Calculated properties

r2SCAN+U run on Ra2Fe(HP2O7)(P2O7) (P1) finished: absolute local spin moment on Fe including SOC = 4.07 μB
r2SCAN+rVV10 run on ThCeNa2Se4 (P2/m) finished: absolute local spin moment on Ce including SOC = 1.11 μB
DFT-r2SCAN run on PtPd2Co2 (Immm) finished: absolute local spin moment on Co including SOC = 2.23 μB, absolute local spin moment on Pd including SOC = 0.32 μB, absolute local spin moment on Pt including SOC = 0.40 μB, total spin magnetic moment with spin-orbit coupling = 5.22 μB per formula unit
r2SCAN+rVV10 run on RbAgPuSeS2 (P21/m) finished: absolute local spin moment on Pu including SOC = 3.94 μB, total spin magnetic moment with spin-orbit coupling = 3.89 μB per formula unit
DFT-r2SCAN run on Sn8MnY4 (Pmm2) finished: absolute local spin moment on Mn including SOC = 3.65 μB
r2SCAN+U+rVV10 run on SnTiCsCl6 (C2) finished: absolute local spin moment on Ti including SOC = 0.83 μB, total spin magnetic moment with spin-orbit coupling = 1.00 μB per formula unit
DFT-r2SCAN run on Cu4PtMn (C2/m) finished: absolute local spin moment on Mn including SOC = 3.96 μB
DFT-r2SCAN run on Gd3AgSnS7 (P63) finished: absolute local spin moment on Gd including SOC = 6.95 μB, total spin magnetic moment with spin-orbit coupling = 6.97 μB per formula unit
DFT-r2SCAN run on Ga4Ir2Mn (R-3m) finished: absolute local spin moment on Mn including SOC = 3.63 μB, total spin magnetic moment with spin-orbit coupling = 3.44 μB per formula unit
r2SCAN+U run on double perovskite IrFeSr2O6 (P2_1/c) finished: absolute local spin moment on Fe including SOC = 3.93 μB, absolute local spin moment on Ir including SOC = 0.84 μB, absolute local spin moment on O including SOC = 0.21 μB, total spin magnetic moment with spin-orbit coupling = 6.78 μB per formula unit
DFT-r2SCAN run on TlCr2V3S8 (Cm) finished: absolute local spin moment on Cr including SOC = 2.72 μB, absolute local spin moment on V including SOC = 1.60 μB, total spin magnetic moment with spin-orbit coupling = 4.00 μB per formula unit
DFT-r2SCAN run on ZnPt9Mo2 (P4/mmm) finished: absolute local spin moment on Mo including SOC = 1.00 μB, total spin magnetic moment with spin-orbit coupling = 2.47 μB per formula unit
r2SCAN+U run on PuFeTlO6 (C2/c) finished: absolute local spin moment on Fe including SOC = 3.92 μB, absolute local spin moment on Pu including SOC = 1.88 μB
r2SCAN+rVV10 run on NpTe3 (Cmcm) finished: absolute local spin moment on Np including SOC = 3.65 μB
DFT-r2SCAN run on OsTiLi2O6 (R3) finished: absolute local spin moment on Os including SOC = 0.69 μB
DFT-r2SCAN run on PtCoVNb (Pmmm) finished: absolute local spin moment on V including SOC = 1.06 μB, absolute local spin moment on Co including SOC = 1.34 μB
DFT-r2SCAN run on Th4AmO10 (I4/mmm) finished: absolute local spin moment on Am including SOC = 4.66 μB, total spin magnetic moment with spin-orbit coupling = 4.83 μB per formula unit
DFT-r2SCAN run on Pt2CoGe4 (C2/m) finished: absolute local spin moment on Co including SOC = 0.88 μB
DFT-r2SCAN run on TiMnRhSn (F-43m) finished: absolute local spin moment on Mn including SOC = 3.45 μB
r2SCAN+rVV10 run on NpCuBr6 (C2) finished: absolute local spin moment on Cu including SOC = 0.45 μB, absolute local spin moment on Np including SOC = 2.74 μB
r2SCAN+rVV10 run on BiCeNa2Se4 (P2/m) finished: absolute local spin moment on Ce including SOC = 1.00 μB, total spin magnetic moment with spin-orbit coupling = 0.99 μB per formula unit
DFT-r2SCAN run on SrLaCuOsO6 (P1) finished: absolute local spin moment on Cu including SOC = 0.61 μB, absolute local spin moment on Os including SOC = 1.21 μB
r2SCAN+U+rVV10 run on MnPbAgBr6 (P312) finished: absolute local spin moment on Ag including SOC = 0.13 μB, absolute local spin moment on Mn including SOC = 4.52 μB, total spin magnetic moment with spin-orbit coupling = 4.42 μB per formula unit
DFT-r2SCAN run on Ra2OsO6H (Cm) finished: absolute local spin moment on Os including SOC = 0.32 μB